First-principles data

When a Hf(Si)-N(O) pair in alpha-quartz SiO2 is calculated with HSE06, the binding energy (positive if they attract) (Hf_Si(0) + N_O(+1) + h⁺ → Hf_Si–N_O(+2)) is 1.59 eV, the binding energy (positive if they attract) (Hf_Si(0) + N_O(+1) → Hf_Si–N_O(+1)) is 0.18 eV, the binding energy (positive if they attract) (Hf_Si(0) + N_O(0) → Hf_Si–N_O(0)) is -0.24 eV and the binding energy (positive if they attract) (Hf_Si(0) + N_O(-1) → Hf_Si–N_O(-1)) is -0.21 eV.